DFT results

C2/c Bi2Ti4O11(201)/P-3m1 HfSe2(0001) heterojunction, coincidence cell 2 / r2SCAN+rVV10 with HSE06 band edges / valence offset (film less substrate) -1.86 eV / conduction offset (film less substrate) 0.697 eV
Pnma MoO3(100)/Cc Cu2SiSe3(010) heterojunction / r2SCAN+rVV10 with HSE06 band edges / valence offset (film less substrate) -2.49 eV / conduction offset (film less substrate) -0.70 eV
I-42d SiO2(110)/I-4 ZnIn2Se4(100) heterojunction / r2SCAN+rVV10 with HSE06 band edges / valence offset (film less substrate) -4.25 eV / conduction offset (film less substrate) 1.76 eV
P21 Te2O5(001)/P2/c NiWO4(120) heterojunction / r2SCAN+rVV10 with HSE06 band edges / valence offset (film less substrate) -0.53 eV / conduction offset (film less substrate) -1.08 eV
R-3m CuRhO2(10-14)/I4/mmm Ca4As2O(001) heterojunction / r2SCAN+rVV10 with HSE06 band edges / valence offset (film less substrate) -0.56 eV
Pmc21 ScAlN2(010) [wurtzite (10-10)]/Fm-3m NdN(100) heterojunction / r2SCAN+rVV10 with HSE06 band edges (remark: 4f levels left out) / valence offset (film less substrate) -1.67 eV / conduction offset (film less substrate) 2.05 eV
Pnma Sr2Ge(100) on Pnma Sr2Si(100), fit 2 / r2SCAN+rVV10 with HSE06 band edges / valence offset (film less substrate) 0.100 eV / conduction offset (film less substrate) 0.0918 eV
Fddd Sc2Te3(001)/I-42d AgInSe2(110) heterojunction / r2SCAN+rVV10 with HSE06 band edges / valence offset (film less substrate) 0.93 eV / conduction offset (film less substrate) 0.38 eV
P-4m2 AlInAs2(100) [zincblende (110)]/I-42d CuGaSe2(101) heterojunction / r2SCAN+rVV10 with HSE06 band edges / valence offset (film less substrate) -0.02 eV / conduction offset (film less substrate) 0.01 eV
F-43m InP(100)/F-43m InAs(100) heterojunction, coincidence cell 4 / r2SCAN+rVV10 / valence offset (film less substrate) -0.31 eV
Pnma MoO3(100) on Immm Sr2PdO3(001) / r2SCAN+rVV10 with HSE06 band edges / valence offset (film less substrate) -2.43 eV / conduction offset (film less substrate) -1.26 eV
F-43m GaSb(110)/F-43m BN(110) heterojunction / r2SCAN+rVV10 with HSE06 band edges / valence offset (film less substrate) 2.28 eV / conduction offset (film less substrate) -2.90 eV